DFT results

compound, space group, functional, result
fcc copper, -, DFT-LDA, unit cell volume 43.14 Å³; number of atoms in the cell 4
Ca2YNbO6, C2/m, r²SCAN, unit cell volume 266.0 Å³; number of formula units Z 2; volume per atom 13.30 Å³
MgZn3Te4, P-43m, HISS+SOC, unit cell volume 238.0 Å³; number of formula units Z 1
Ni2MnFe, Pmm2, GGA-PBEsol, cell volume V (Z = 3) 128.0 Å³; volume per atom 10.67 Å³